crystal & symmetry & functional & result \\
\hline
ordered Bi2Te2.5S0.5 & R-3m & r2SCAN+rVV10 & volume of the conventional unit cell (hexagonal axes, 30 atoms) 1003 Å³ \\
SrLi2Br4 & C2/m & r2SCAN+rVV10 & volume of the conventional unit cell (14 atoms) 416.6 Å³; volume per atom 29.76 Å³ \\
RuCuAl6 & Fm-3m & SCAN & volume of the conventional unit cell (32 atoms) 452.4 Å³; volume per atom 14.14 Å³ \\
palladium diphosphide & C2/c & DFT-HSE06 & volume of the conventional unit cell (Z = 4) 200.9 Å³; volume per atom 16.74 Å³ \\
TiNiGa & P-62m & DFT-HSE06 & volume of the conventional unit cell (Z = 3) 122.6 Å³ \\
cadmium(II) fluoride & P42/mnm & DFT-r2SCAN & volume of the conventional unit cell 91.56 Å³; number of formula units Z 2; volume per atom 15.26 Å³ \\
AcTe & Fm-3m & DFT-PBE & volume of the conventional unit cell 299.9 Å³; number of atoms in the cell 8 \\
Sc10Sb3As5Te2 & Amm2 & DFT-r2SCAN & volume of the conventional unit cell 925.3 Å³; number of atoms in the cell 40 \\
InAlSc8La2N12 & C2/m & MACE-MPA-0 (machine-learned potential) & volume of the conventional unit cell (48 atoms) 602.9 Å³ \\
LaBa2SbO6 & R-3 & CHGNet 0.3.0 (machine-learned potential) & volume of the conventional unit cell (hexagonal axes, 30 atoms) 498.5 Å³ \\
Sr4GeSeTe4 & R3m & DFT-PBEsol & volume of the conventional unit cell (hexagonal axes, Z = 3) 988.2 Å³ \\
AlGaGd2O6 & R-3 & r2SCAN+rVV10 & volume of the conventional unit cell (hexagonal axes) 318.9 Å³; number of formula units Z 3 \\
Nb3Si2 & P4/mbm & DFT-r2SCAN & volume of the conventional unit cell 158.5 Å³; number of atoms in the cell 10; volume per atom 15.85 Å³ \\
Zr3SiO4 & Imm2 & DFT-PBE & volume of the conventional unit cell (16 atoms) 208.6 Å³; volume per atom 13.04 Å³ \\
Ga2Ag3 & R-3 & PET-MAD-S 1.6 (machine-learned potential) & volume of the conventional unit cell (hexagonal axes, 45 atoms) 799.5 Å³; volume per atom 17.77 Å³ \\
Ti4ZrTe10 & P-3m1 & r2SCAN+D3(BJ) & volume of the conventional unit cell 414.9 Å³; number of formula units Z 1 \\
Nb2SrO4 & Pnma & DFT-r2SCAN & volume of the conventional unit cell (Z = 4) 343.8 Å³; volume per atom 12.28 Å³ \\
IrAlGe & P4mm & DFT-r2SCAN & volume of the conventional unit cell (Z = 1) 48.27 Å³; volume per atom 16.09 Å³ \\
RhEuSr3O6 & R-3c & DFT-r2SCAN & volume of the conventional unit cell (hexagonal axes) 952.4 Å³; number of atoms in the cell 66 \\
Pt2Si3 & P63/mmc & DFT-HSE06 & volume of the conventional unit cell (Z = 2) 157.7 Å³ \\
Ir2SrSb2 & I4/mmm & DFT-r2SCAN & volume of the conventional unit cell (Z = 2) 235.8 Å³; volume per atom 23.58 Å³ \\
Cu5Ta & P-62m & DFT-PBEsol & volume of the conventional unit cell 74.89 Å³; number of formula units Z 1 \\
WRbCs2Cl6 & Fm-3m & r2SCAN+D3(BJ) & volume of the conventional unit cell (Z = 4) 1284 Å³ \\
YIn4N5 & I4/m & DFT-PBE & volume of the conventional unit cell (Z = 2) 268.4 Å³ \\